| Crystal | Symmetry | Theory | Result |
|---|---|---|---|
| Mg2LaTaO6 | R-3, no. 148 | SevenNet-l3i5+D3(BJ) (machine-learned potential) | Voigt–Reuss–Hill shear modulus 70.38 GPa; E_VRH 181.9 GPa; elastic stiffness constant C11 252.0 GPa; elastic stiffness constant C12 106.6 GPa; elastic stiffness constant C13 89.75 GPa; elastic stiffness constant C33 239.6 GPa |
| Mo4Fe | I4/m | PET-OMat-S (machine-learned potential) | Voigt–Reuss–Hill shear modulus 85.39 GPa; E_VRH 226.1 GPa; elastic stiffness constant C11 331.2 GPa; elastic stiffness constant C12 150.9 GPa; elastic stiffness constant C13 153.0 GPa; elastic stiffness constant C33 348.9 GPa |
| Ag7In | Fm-3m, no. 225 | PET-MAD-S 1.6 (machine-learned potential) | Voigt–Reuss–Hill shear modulus 25.31 GPa; E_VRH 68.51 GPa; elastic stiffness constant C11 95.17 GPa; elastic stiffness constant C12 69.04 GPa; elastic stiffness constant C44 39.34 GPa; Voigt-Reuss-Hill Poisson ratio ν_VRH 0.353 |
| NaTl2InBr4 | P2/m, no. 10 | DFT-PBEsol | Voigt–Reuss–Hill shear modulus 7.54 GPa; E_VRH 20.16 GPa; Voigt-Reuss-Hill Poisson ratio ν_VRH 0.337; isotropic aggregate VP 2.368 km/s; transverse sound velocity vt of the polycrystalline aggregate 1.175 km/s |
| TaFeNi2 | P4/mmm, no. 123 | EAM (force field) | Voigt–Reuss–Hill shear modulus 82.48 GPa; E_VRH 219.1 GPa; energy relative to the Amm2 phase 5.40 meV per atom; Voigt-Reuss-Hill Poisson ratio ν_VRH 0.328; isotropic aggregate VP 5.138 km/s; transverse sound velocity vt of the polycrystalline aggregate 2.598 km/s |
| Sr3BSbO3 | P6_3/mmc, no. 194 | PET-OMat-S (machine-learned potential) | Voigt–Reuss–Hill shear modulus 32.92 GPa; E_VRH 81.64 GPa; elastic stiffness constant C11 114.3 GPa; elastic stiffness constant C12 36.93 GPa; elastic stiffness constant C13 26.01 GPa; elastic stiffness constant C33 76.26 GPa |
| Fe6SnGe | P4/mmm, no. 123 | MACE-MPA-0 (machine-learned potential) | Voigt–Reuss–Hill shear modulus 57.35 GPa; E_VRH 152.8 GPa; elastic stiffness constant C11 192.4 GPa; elastic stiffness constant C12 129.5 GPa; elastic stiffness constant C13 138.5 GPa; elastic stiffness constant C33 173.5 GPa |
| Sr3Al2As4 | C2/m, no. 12 | PET-OMAD-S (machine-learned potential) | Voigt–Reuss–Hill shear modulus 18.08 GPa; E_VRH 46.48 GPa; Voigt-Reuss-Hill Poisson ratio ν_VRH 0.286; isotropic aggregate VP 3.693 km/s; transverse sound velocity vt of the polycrystalline aggregate 2.023 km/s; Debye temperature ΘD from the average sound velocity 227.4 K |
| Sr3LaO4 | C2/m, no. 12 | MACE-MPA-0 (machine-learned potential) | Voigt–Reuss–Hill shear modulus 45.45 GPa; E_VRH 112.0 GPa; ω_max(Γ) of the simulation cell 300.8 1/cm; Voigt-Reuss-Hill Poisson ratio ν_VRH 0.232; isotropic aggregate VP 4.947 km/s; transverse sound velocity vt of the polycrystalline aggregate 2.921 km/s |
| Ca3SeO6 | R-3, no. 148 | SevenNet-l3i5 (machine-learned potential) | Voigt–Reuss–Hill shear modulus 48.29 GPa; E_VRH 125.8 GPa; elastic stiffness constant C11 198.4 GPa; elastic stiffness constant C12 76.47 GPa; elastic stiffness constant C13 53.26 GPa; elastic stiffness constant C33 193.6 GPa |
| Ni4BSi | P4/mmm, no. 123 | MACE-MPA-0 (machine-learned potential) | Voigt–Reuss–Hill shear modulus 51.71 GPa; E_VRH 140.8 GPa; Voigt-Reuss-Hill Poisson ratio ν_VRH 0.361; isotropic aggregate VP 5.892 km/s; transverse sound velocity vt of the polycrystalline aggregate 2.748 km/s; Debye temperature ΘD from the average sound velocity 413.4 K |
| ZrPdAuIn | F-43m, no. 216 | PET-OMat-S (machine-learned potential) | Voigt–Reuss–Hill shear modulus 24.92 GPa; E_VRH 70.09 GPa; elastic stiffness constant C11 133.1 GPa; elastic stiffness constant C12 120.6 GPa; elastic stiffness constant C44 56.51 GPa; Voigt-Reuss-Hill Poisson ratio ν_VRH 0.406 |
| TaMo7 | Immm, no. 71 | EAM (force field) | Voigt–Reuss–Hill shear modulus 115.9 GPa; E_VRH 302.0 GPa; Voigt-Reuss-Hill Poisson ratio ν_VRH 0.303; isotropic aggregate VP 6.062 km/s; transverse sound velocity vt of the polycrystalline aggregate 3.223 km/s; Debye temperature ΘD from the average sound velocity 426.7 K |
| TaPtCu4 | F-43m | DFT-HSE06 | Voigt–Reuss–Hill shear modulus 95.06 GPa; E_VRH 246.5 GPa; elastic stiffness constant C11 333.5 GPa; elastic stiffness constant C12 136.1 GPa; elastic stiffness constant C44 92.71 GPa; Voigt-Reuss-Hill Poisson ratio ν_VRH 0.296 |
| CsBaF3 | R3c, no. 161 | DFT-PBEsol | Voigt–Reuss–Hill shear modulus 10.96 GPa; E_VRH 29.41 GPa; elastic stiffness constant C11 55.58 GPa; elastic stiffness constant C12 32.04 GPa; elastic stiffness constant C13 23.76 GPa |
| LiSi2As3 | Imm2, no. 44 | SevenNet-l3i5 (machine-learned potential) | Voigt–Reuss–Hill shear modulus 19.53 GPa; E_VRH 52.77 GPa; Voigt-Reuss-Hill Poisson ratio ν_VRH 0.351; isotropic aggregate VP 4.857 km/s; transverse sound velocity vt of the polycrystalline aggregate 2.329 km/s; Debye temperature ΘD from the average sound velocity 277.7 K |